Computed values

Rb<sub>2</sub>AsS<sub>3</sub> (C2/m, no. 12) was studied in r2SCAN+rVV10, where its volume of the unit cell (24 atoms) equals 802.3 Å³.

Mg2NbN3 (C2/m) was studied in r2SCAN, where its volume of the unit cell equals 249.8 Å³ and its number of formula units Z equals 4.

InAl<sub>3</sub>P<sub>4</sub> (P3m1, no. 156) was studied in GFN1-xTB (tight binding), where its volume of the unit cell equals 181.8 Å³, its number of formula units Z equals 1 and its volume per atom equals 22.73 Å³.

Within r2SCAN, Hf<sub>2</sub>TaIn (P4/mmm, no. 123) is found to have a volume of the unit cell (4 atoms) of 83.32 Å³.

Within PBEsol, Ba<sub>4</sub>GeTeBr<sub>2</sub> (P2/m, no. 10) is found to have a volume of the unit cell (Z = 1) of 310.7 Å³.

Within r2SCAN, In<sub>4</sub>SbAs<sub>3</sub> (Cm, no. 8) is found to have a volume of the unit cell of 964.0 Å³ and a number of formula units Z of 4.

InS (P63mc) was studied in r2SCAN, where its volume of the unit cell equals 110.6 Å³ and its number of atoms in the cell equals 4.

Within r2SCAN, Cd<sub>2</sub>ZnSeTe<sub>2</sub> (Imm2, no. 44) is found to have a volume of the unit cell (12 atoms) of 369.0 Å³.

ordered K<sub>0.2</sub>Na<sub>0.8</sub>F (R-3m, no. 166) was studied in HSE06, where its volume of the unit cell (hexagonal axes) equals 411.1 Å³ and its number of atoms in the cell equals 30.

Within PET-MAD-S 1.6+D3(BJ) (machine-learned potential), WSSe (Pm, no. 6) is found to have a volume of the unit cell of 232.3 Å³ and a number of atoms in the cell of 12.

fluorite-type PtAl2 (Fm-3m) was studied in PBE, where its volume of the unit cell (Z = 4) equals 210.1 Å³ and its volume per atom equals 17.51 Å³.

Within r2SCAN, SrRh<sub>6</sub>As<sub>4</sub> (P-6m2, no. 187) is found to have a volume of the unit cell (11 atoms) of 174.1 Å³ and a volume per atom of 15.83 Å³.

ScHf<sub>2</sub>Ir<sub>3</sub> (P4/mmm, no. 123) was studied in r2SCAN, where its volume of the unit cell equals 102.7 Å³, its number of formula units Z equals 1 and its volume per atom equals 17.11 Å³.

CsW<sub>2</sub>N<sub>6</sub> (Fd-3m, no. 227) was studied in PET-MAD-S 1.6 (machine-learned potential), where its volume of the unit cell equals 1274 Å³ and its number of atoms in the cell equals 72.

Within PBEsol, MgCd<sub>2</sub>S<sub>3</sub> (P-3m1, no. 164) is found to have a volume of the unit cell of 113.7 Å³ and a number of atoms in the cell of 6.

Within LDA, TaBiV<sub>2</sub>O<sub>10</sub> (Pm, no. 6) is found to have a volume of the unit cell of 186.2 Å³ and a number of atoms in the cell of 14.

Within LDA, ordered SnS<sub>0.25</sub>Se<sub>0.5</sub>Te<sub>0.25</sub> (Pm, no. 6) is found to have a volume of the unit cell (8 atoms) of 211.2 Å³.

Er2Ni3B6 (Cmmm) was studied in r2SCAN, where its volume of the unit cell equals 225.5 Å³ and its number of atoms in the cell equals 22.

Within HSEsol, Li4Sr3Ge2N6 (C2/m) is found to have a volume of the unit cell (Z = 2) of 376.2 Å³.

Ru<sub>4</sub>Ir<sub>5</sub> (I4/mmm, no. 139) was studied in r2SCAN, where its volume of the unit cell (Z = 2) equals 249.8 Å³.

Within r2SCAN+SOC, Mo<sub>6</sub>PtGa (Pm-3, no. 200) is found to have a volume of the unit cell (Z = 1) of 122.3 Å³.

La3CuSnSe7 (No. 173) was studied in PET-OMat-S (machine-learned potential), where its volume of the unit cell (24 atoms) equals 643.9 Å³.

ordered Mg<sub>0.5</sub>Zn<sub>0.5</sub>O (R-3m, no. 166) was studied in AM05, where its volume of the unit cell (hexagonal axes) equals 115.3 Å³ and its number of atoms in the cell equals 12.

GaNi<sub>2</sub>Cu (Fm-3m, no. 225) was studied in PET-OMat-S (machine-learned potential), where its volume of the unit cell (Z = 4) equals 187.3 Å³ and its volume per atom equals 11.71 Å³.